Ti4C2Se in Cmcm; DFT (r2SCAN); CIE 1976 lightness: 74; CIELAB red-green coordinate a*: 1; CIE b*: 5; colour coordinate C* (CIELAB): 5
Ba2PdS3 in No. 71; r2SCAN+rVV10; CIE 1976 lightness: 52; CIELAB red-green coordinate a*: -1; CIE b*: -2; colour coordinate C* (CIELAB): 3
NiCu5Al6 in Cmmm; DFT (r2SCAN); CIE 1976 lightness: 87; CIELAB red-green coordinate a*: 0.00; CIE b*: 0.00; colour coordinate C* (CIELAB): 1
SrAgGa in No. 62; DFT (r2SCAN); CIE 1976 lightness: 82; CIELAB red-green coordinate a*: -4; CIE b*: -2; colour coordinate C* (CIELAB): 4
Nb3Ir4Ga in No. 123; DFT (r2SCAN); CIE 1976 lightness: 80; CIELAB red-green coordinate a*: -3; CIE b*: -1; colour coordinate C* (CIELAB): 3
Ir3Zn2Si in No. 65; DFT (r2SCAN); CIE 1976 lightness: 73; CIELAB red-green coordinate a*: 1; CIE b*: 0.00; colour coordinate C* (CIELAB): 1
Y4SiSeS2 in No. 10; DFT (r2SCAN); CIE 1976 lightness: 61; CIELAB red-green coordinate a*: -2; CIE b*: 4; colour coordinate C* (CIELAB): 4
Mg3Pd4Ga2 in No. 164; DFT (r2SCAN); CIE 1976 lightness: 79; CIELAB red-green coordinate a*: 4; CIE b*: 26; colour coordinate C* (CIELAB): 26
BaIn in No. 139; DFT (r2SCAN); CIE 1976 lightness: 74; CIELAB red-green coordinate a*: 7; CIE b*: 4; colour coordinate C* (CIELAB): 8
LaSc2Ga6 in No. 191; DFT (r2SCAN); CIE 1976 lightness: 76; CIELAB red-green coordinate a*: 1; CIE b*: 4; colour coordinate C* (CIELAB): 4
La2Cu3Zn2 in No. 63; DFT (r2SCAN); CIE 1976 lightness: 82; CIELAB red-green coordinate a*: 0.00; CIE b*: 6; colour coordinate C* (CIELAB): 6
BaCa2YAu4 in No. 166; DFT (r2SCAN); CIE 1976 lightness: 77; CIELAB red-green coordinate a*: -5; CIE b*: 21; colour coordinate C* (CIELAB): 21
Pd12Zn3As in No. 123; DFT (r2SCAN); CIE 1976 lightness: 83; CIELAB red-green coordinate a*: 1; CIE b*: 1; colour coordinate C* (CIELAB): 1
V3Rh in No. 63; DFT (r2SCAN); CIE 1976 lightness: 83; CIELAB red-green coordinate a*: 2; CIE b*: 4; colour coordinate C* (CIELAB): 4
MgPtCuAl in No. 216; DFT (r2SCAN); CIE 1976 lightness: 76; CIELAB red-green coordinate a*: 23; CIE b*: 3; colour coordinate C* (CIELAB): 23
B2 LaAg; DFT (r2SCAN); CIE 1976 lightness: 78; CIELAB red-green coordinate a*: -9; CIE b*: 8; colour coordinate C* (CIELAB): 12
Mg4Pd15Sb in No. 123; DFT (r2SCAN); CIE 1976 lightness: 82; CIELAB red-green coordinate a*: 1; CIE b*: -1; colour coordinate C* (CIELAB): 1
Sc5Ni4Si6 in No. 71; DFT (r2SCAN); CIE 1976 lightness: 76; CIELAB red-green coordinate a*: -1; CIE b*: 4; colour coordinate C* (CIELAB): 4
Zr2Pt9Ga in P4/mmm; DFT (r2SCAN); CIE 1976 lightness: 81; CIELAB red-green coordinate a*: 1; CIE b*: -1; colour coordinate C* (CIELAB): 1
Sr3Ir4Sn4 in No. 217; DFT (r2SCAN); CIE 1976 lightness: 71; CIELAB red-green coordinate a*: 2; CIE b*: 3; colour coordinate C* (CIELAB): 4
MgPd2Cu in No. 139; DFT (r2SCAN); CIE 1976 lightness: 82; CIELAB red-green coordinate a*: 1; CIE b*: 6; colour coordinate C* (CIELAB): 6
ScPdCuZn in No. 216; DFT (r2SCAN); CIE 1976 lightness: 71; CIELAB red-green coordinate a*: 34; CIE b*: 9; colour coordinate C* (CIELAB): 35
AgAu6Al in No. 123; DFT (r2SCAN); CIE 1976 lightness: 83; CIELAB red-green coordinate a*: 7; CIE b*: 9; colour coordinate C* (CIELAB): 11
NbRuPd in No. 12; DFT (r2SCAN); CIE 1976 lightness: 82; CIELAB red-green coordinate a*: 1; CIE b*: 1; colour coordinate C* (CIELAB): 1